Formula  Space group  Case  Functional  Calculated band gap [eV]
CuRu₄Nb₃  I4/mmm  (001) in-plane biaxial strain of -1.2%  DFT-HSE06  0.00
Y₂Ra₂O₅  Pbam  -  DD-RSH-CAM with spin-orbit coupling  5.31
RhZrZn  P4/nmm  -  DFT-HSE06  0.00
AlB₅N₆  P3m1  -  DFT-PBEsol  3.04